Simulation summary

With r2SCAN, we obtain for Ta2P5 in Pnma an average Bader volume of Ta of 12.7 Å3 and an average Bader volume of P of 17.2 Å3.
With HSE06, we obtain for Li4 S8 Sc3 U1 in R-3m a calculated band gap E$_g$ of 0.08 eV.